Computed values

r2SCAN run on TmCoC (space group P42/mmc) finished: nearest-neighbour bond length d(Co–C) = 1.80 Å, nearest-neighbour bond length d(Tm–C) = 2.46 Å
HSE06 run on MnPt2Sb (space group I4/mmm) (remark: doubtful: it includes the strain energy of another functional's geometry) finished: enthalpy of formation = -0.5 eV/atom
r2SCAN run on Ni9GaGe2 (space group P4/mmm) finished: magnetic moment = 0.1 μ_B/atom
PBEsol run on InBi (space group P4/nmm) (remark: without LO-TO splitting) finished: highest Γ-point phonon frequency = 117 cm⁻¹